r2SCAN+SOC predicts that holes in AlGa3P4 (P-43m) has a highest power factor over relaxation time (300 K) of 17 ×10¹⁰ W/(m K² s), a highest power factor over relaxation time (600 K) of 47 ×10¹⁰ W/(m K² s) and a highest power factor over relaxation time (900 K) of 84 ×10¹⁰ W/(m K² s).
r2SCAN+SOC gives mobile electrons in AgSe2Y (P212121) a highest power factor over relaxation time (300 K) of 10 ×10¹⁰ W/(m K² s), a highest power factor over relaxation time (600 K) of 24 ×10¹⁰ W/(m K² s) and a highest power factor over relaxation time (900 K) of 41 ×10¹⁰ W/(m K² s).
HSE06+SOC gives mobile electrons in CuSScSe (C2/m) a highest power factor over relaxation time (300 K) of 13 ×10¹⁰ W/(m K² s), a highest power factor over relaxation time (600 K) of 33 ×10¹⁰ W/(m K² s) and a highest power factor over relaxation time (900 K) of 62 ×10¹⁰ W/(m K² s).
r2SCAN+SOC predicts that holes in As5Co5Ta4 (I-4) (remark: The undoped crystal's own electrons and holes change the coefficient by 10 μV/K or more up to 10¹⁹ per cm³ at 900 K, and the second set's often at heavier doping and lower temperature too. Those values, of which some even have their sign reversed, hang on the gap, and on giving electrons and holes the same relaxation time. r2SCAN usually makes a gap too narrow. HSE06 gives these bands a gap of 1.81 eV; The holes are so heavy that they may hop rather than move in bands, which the calculation assumes) has a highest power factor over relaxation time (300 K) of 14 ×10¹⁰ W/(m K² s), a highest power factor over relaxation time (600 K) of 14 ×10¹⁰ W/(m K² s) and a highest power factor over relaxation time (900 K) of 13 ×10¹⁰ W/(m K² s).
HSE06+SOC gives mobile electrons in BaCaMgTe3 (Cmcm) a highest power factor over relaxation time (300 K) of 3.0 ×10¹⁰ W/(m K² s), a highest power factor over relaxation time (600 K) of 8.3 ×10¹⁰ W/(m K² s) and a highest power factor over relaxation time (900 K) of 15 ×10¹⁰ W/(m K² s).
r2SCAN+SOC predicts that electrons in BaCaZnSb2 (Cmc21) (remark: The undoped crystal's own electrons and holes change the coefficient by 10 μV/K or more up to 10¹⁸ per cm³ at 300 K, up to 10¹⁹ at 600 K and up to 10¹⁹ at 900 K, and the second set's often at heavier doping and lower temperature too. Those values hang on the gap, and on giving electrons and holes the same relaxation time. r2SCAN usually makes a gap too narrow. HSE06 gives these bands a gap of 0.36 eV) has a highest power factor over relaxation time (with a coefficient of at least 100 microvolt per K, 900 K) of 18 ×10¹⁰ W/(m K² s).
r2SCAN+SOC gives holes in CuGeHf (I4/mmm) (remark: The undoped crystal's own electrons and holes change the coefficient by 10 μV/K or more up to 10²¹ per cm³ at 300 K, up to 10²¹ at 600 K and up to 10²¹ at 900 K, and the second set's often at heavier doping and lower temperature too. Those values hang on the overlap, and on giving electrons and holes the same relaxation time. HSE06 gives these bands no gap) a highest power factor over relaxation time (600 K) of 0.00022 ×10¹⁰ W/(m K² s) and a highest power factor over relaxation time (900 K) of 0.095 ×10¹⁰ W/(m K² s).
HSE06+SOC predicts that mobile electrons in alpha-AlLiO2 (R-3m) has a highest power factor over relaxation time (300 K) of 3.1 ×10¹⁰ W/(m K² s), a highest power factor over relaxation time (600 K) of 8.6 ×10¹⁰ W/(m K² s) and a highest power factor over relaxation time (900 K) of 16 ×10¹⁰ W/(m K² s).
r2SCAN+SOC predicts that mobile electrons in As3Mg2PSn2 (C2) has a highest power factor over relaxation time (300 K) of 9.7 ×10¹⁰ W/(m K² s), a highest power factor over relaxation time (600 K) of 37 ×10¹⁰ W/(m K² s) and a highest power factor over relaxation time (900 K) of 67 ×10¹⁰ W/(m K² s).
HSE06+SOC predicts that holes in Ba5OSb2Se (P4/mmm) has a highest power factor over relaxation time (300 K) of 3.7 ×10¹⁰ W/(m K² s), a highest power factor over relaxation time (600 K) of 7.2 ×10¹⁰ W/(m K² s) and a highest power factor over relaxation time (900 K) of 12 ×10¹⁰ W/(m K² s).
r2SCAN+SOC gives holes in Ga7N8Sc (Cm) a highest power factor over relaxation time (300 K) of 17 ×10¹⁰ W/(m K² s), a highest power factor over relaxation time (600 K) of 39 ×10¹⁰ W/(m K² s) and a highest power factor over relaxation time (900 K) of 47 ×10¹⁰ W/(m K² s).
HSE06+SOC gives electrons in HIO3 (P212121) a highest power factor over relaxation time (300 K) of 4.7 ×10¹⁰ W/(m K² s), a highest power factor over relaxation time (600 K) of 13 ×10¹⁰ W/(m K² s) and a highest power factor over relaxation time (900 K) of 23 ×10¹⁰ W/(m K² s).
r2SCAN+SOC predicts that holes in CaAl2O4 (P21/c) (remark: The holes are so heavy that they may hop rather than move in bands, which the calculation assumes) has a highest power factor over relaxation time (300 K) of 1.7 ×10¹⁰ W/(m K² s), a highest power factor over relaxation time (600 K) of 2.6 ×10¹⁰ W/(m K² s) and a highest power factor over relaxation time (900 K) of 3.2 ×10¹⁰ W/(m K² s).
HSE06+SOC predicts that mobile electrons in Al2Ba2O5 (Imma) has a highest power factor over relaxation time (300 K) of 2.8 ×10¹⁰ W/(m K² s), a highest power factor over relaxation time (600 K) of 7.4 ×10¹⁰ W/(m K² s) and a highest power factor over relaxation time (900 K) of 13 ×10¹⁰ W/(m K² s).
r2SCAN+SOC gives mobile electrons in BiIrP (P21/c) (remark: The undoped crystal's own electrons and holes change the coefficient by 10 μV/K or more up to 10¹⁸ per cm³ at 300 K, up to 10¹⁹ at 600 K and up to 10²⁰ at 900 K, and the second set's often at heavier doping and lower temperature too. Those values, of which some even have their sign reversed, hang on the gap, and on giving electrons and holes the same relaxation time. r2SCAN usually makes a gap too narrow. HSE06 gives these bands a gap of 0.44 eV) a highest power factor over relaxation time (300 K) of 8.1 ×10¹⁰ W/(m K² s), a highest power factor over relaxation time (600 K) of 26 ×10¹⁰ W/(m K² s) and a highest power factor over relaxation time (900 K) of 44 ×10¹⁰ W/(m K² s).
HSE06+SOC predicts that mobile electrons in Hg2MgS3 (Imm2) has a highest power factor over relaxation time (300 K) of 1.6 ×10¹⁰ W/(m K² s), a highest power factor over relaxation time (600 K) of 4.3 ×10¹⁰ W/(m K² s) and a highest power factor over relaxation time (900 K) of 7.8 ×10¹⁰ W/(m K² s).
r2SCAN+SOC predicts that electrons in MoO3 (P4/nmm) (remark: The undoped crystal's own electrons and holes change the coefficient by 10 μV/K or more up to 10¹⁹ per cm³ at 300 K, up to 10²⁰ at 600 K and up to 10²⁰ at 900 K, and the second set's often at heavier doping and lower temperature too. Those values hang on the gap, and on giving electrons and holes the same relaxation time. r2SCAN usually makes a gap too narrow. HSE06 gives these bands a gap of 0.82 eV) has a highest power factor over relaxation time (300 K) of 13 ×10¹⁰ W/(m K² s), a highest power factor over relaxation time (600 K) of 21 ×10¹⁰ W/(m K² s) and a highest power factor over relaxation time (900 K) of 26 ×10¹⁰ W/(m K² s).
r2SCAN+SOC predicts that holes in As2BaMg (Fmm2) (remark: The undoped crystal's own electrons and holes change the coefficient by 10 μV/K or more up to 10²⁰ per cm³ at 300 K, up to 10²¹ at 600 K and up to 10²¹ at 900 K, and the second set's often at heavier doping and lower temperature too. Those values, of which some even have their sign reversed, hang on the gap, and on giving electrons and holes the same relaxation time. r2SCAN usually makes a gap too narrow. HSE06 gives these bands a gap of 0.12 eV) has a highest power factor over relaxation time (300 K) of 15 ×10¹⁰ W/(m K² s), a highest power factor over relaxation time (600 K) of 12 ×10¹⁰ W/(m K² s) and a highest power factor over relaxation time (900 K) of 5.1 ×10¹⁰ W/(m K² s).
r2SCAN+SOC predicts that holes in Cu2SeSnTe3Zn (Cm) (remark: The undoped crystal's own electrons and holes change the coefficient by 10 μV/K or more up to 10²⁰ per cm³ at 300 K, up to 10²⁰ at 600 K and up to 10²⁰ at 900 K, and the second set's often at heavier doping and lower temperature too. Those values, of which some even have their sign reversed, hang on the overlap, and on giving electrons and holes the same relaxation time. r2SCAN can close a real gap. HSE06 gives these bands a gap of 0.27 eV) has a highest power factor over relaxation time (300 K) of 6.6 ×10¹⁰ W/(m K² s), a highest power factor over relaxation time (600 K) of 25 ×10¹⁰ W/(m K² s) and a highest power factor over relaxation time (900 K) of 46 ×10¹⁰ W/(m K² s).
r2SCAN+SOC gives mobile electrons in B2CaRh2 (Fddd) (remark: The undoped crystal's own electrons and holes change the coefficient by 10 μV/K or more up to 10²¹ per cm³ at 300 K, up to 10²¹ at 600 K and up to 10²¹ at 900 K, and the second set's often at heavier doping and lower temperature too. Those values, of which some even have their sign reversed, hang on the overlap, and on giving electrons and holes the same relaxation time. r2SCAN can close a real gap. HSE06 gives these bands no gap) a highest power factor over relaxation time (600 K) of 0.0054 ×10¹⁰ W/(m K² s) and a highest power factor over relaxation time (900 K) of 0.15 ×10¹⁰ W/(m K² s).
HSE06+SOC predicts that electrons in RbBiSiS4 (P21/c) has a highest power factor over relaxation time (300 K) of 4.7 ×10¹⁰ W/(m K² s), a highest power factor over relaxation time (600 K) of 9.2 ×10¹⁰ W/(m K² s) and a highest power factor over relaxation time (900 K) of 12 ×10¹⁰ W/(m K² s).
HSE06+SOC predicts that holes in SSe2Zr (P21/m) has a highest power factor over relaxation time (300 K) of 14 ×10¹⁰ W/(m K² s), a highest power factor over relaxation time (600 K) of 37 ×10¹⁰ W/(m K² s) and a highest power factor over relaxation time (900 K) of 55 ×10¹⁰ W/(m K² s).
HSE06+SOC gives holes in CaSnZn (P63/mmc) a highest power factor over relaxation time (300 K) of 4.8 ×10¹⁰ W/(m K² s), a highest power factor over relaxation time (600 K) of 15 ×10¹⁰ W/(m K² s) and a highest power factor over relaxation time (900 K) of 29 ×10¹⁰ W/(m K² s).
HSE06+SOC gives mobile electrons in MgS (F-43m) a highest power factor over relaxation time (with a coefficient of at least 100 microvolt per K, 300 K) of 2.1 ×10¹⁰ W/(m K² s), a highest power factor over relaxation time (with a coefficient of at least 100 microvolt per K, 600 K) of 9.8 ×10¹⁰ W/(m K² s) and a highest power factor over relaxation time (with a coefficient of at least 100 microvolt per K, 900 K) of 42 ×10¹⁰ W/(m K² s).
HSE06+SOC gives mobile electrons in Sb2Te5 (C2/m) a highest power factor over relaxation time (300 K) of 8.8 ×10¹⁰ W/(m K² s).
r2SCAN+SOC predicts that holes in K2O12P4Pb (I-4) has a highest power factor over relaxation time (300 K) of 4.8 ×10¹⁰ W/(m K² s), a highest power factor over relaxation time (600 K) of 11 ×10¹⁰ W/(m K² s) and a highest power factor over relaxation time (900 K) of 13 ×10¹⁰ W/(m K² s).
HSE06+SOC gives holes in CN (Pnnm) a highest power factor over relaxation time (300 K) of 3.9 ×10¹⁰ W/(m K² s), a highest power factor over relaxation time (600 K) of 10 ×10¹⁰ W/(m K² s) and a highest power factor over relaxation time (900 K) of 18 ×10¹⁰ W/(m K² s).
r2SCAN+SOC predicts that electrons in TiCoP (Pnma) (remark: The undoped crystal's own electrons and holes change the coefficient by 10 μV/K or more up to 10²⁰ per cm³ at 300 K, up to 10²¹ at 600 K and up to 10²¹ at 900 K, and the second set's often at heavier doping and lower temperature too. Those values, of which some even have their sign reversed, hang on the overlap, and on giving electrons and holes the same relaxation time. r2SCAN can close a real gap. HSE06 gives these bands no gap) has a highest power factor over relaxation time (300 K) of 4.3 ×10¹⁰ W/(m K² s), a highest power factor over relaxation time (600 K) of 6.4 ×10¹⁰ W/(m K² s) and a highest power factor over relaxation time (900 K) of 4.7 ×10¹⁰ W/(m K² s).
r2SCAN+SOC gives mobile electrons in InSbSe (Pm) a highest power factor over relaxation time (with a coefficient of at least 100 microvolt per K, 300 K) of 2.7 ×10¹⁰ W/(m K² s) and a highest power factor over relaxation time (with a coefficient of at least 100 microvolt per K, 600 K) of 25 ×10¹⁰ W/(m K² s).
r2SCAN+SOC predicts that mobile electrons in O6SnTa2 (C2/m) has a highest power factor over relaxation time (300 K) of 10 ×10¹⁰ W/(m K² s), a highest power factor over relaxation time (600 K) of 23 ×10¹⁰ W/(m K² s) and a highest power factor over relaxation time (900 K) of 32 ×10¹⁰ W/(m K² s).
r2SCAN+SOC gives holes in sulvanite Cu3NbSe4 (P-43m) a highest power factor over relaxation time (300 K) of 13 ×10¹⁰ W/(m K² s), a highest power factor over relaxation time (600 K) of 35 ×10¹⁰ W/(m K² s) and a highest power factor over relaxation time (900 K) of 52 ×10¹⁰ W/(m K² s).
HSE06+SOC gives electrons in Ga2S3 (I41md) a highest power factor over relaxation time (300 K) of 13 ×10¹⁰ W/(m K² s), a highest power factor over relaxation time (600 K) of 34 ×10¹⁰ W/(m K² s) and a highest power factor over relaxation time (900 K) of 52 ×10¹⁰ W/(m K² s).